Calculated properties

compound; space group; method; result
Ag₂Al₇Cu₂In; Fmm2; PBEsol; "unit cell volume 841.9 Å³; number of formula units Z 4"
CuSi; F-43m; PBEsol; "cell volume V (8 atoms) 144.7 Å³; volume per atom 18.09 Å³"
CoNiSc₂Zn₂; Pmna; r2SCAN; "cell volume V (12 atoms) 177.0 Å³; volume per atom 14.75 Å³"
ordered GeS₀.₅Se₀.₅; R-3m; PET-OMat-S (machine-learned potential); "cell volume V (hexagonal axes) 257.2 Å³; number of atoms in the cell 12"
O₂Sb₃Sr₆; I4/mmm; r2SCAN+rVV10; "cell volume V 655.2 Å³; number of atoms in the cell 22; volume per atom 29.78 Å³"
C₃V₂Zr₄; P31m; PBEsol; "volume of the unit cell 131.0 Å³; number of formula units Z 1"
CdS₃Zn₂; R3m; r2SCAN+D4; unit cell volume (hexagonal axes, 18 atoms) 380.9 Å³
KTlBr2; R-3m; r2SCAN+rVV10; cell volume (hexagonal axes, 12 atoms) 426.7 Å³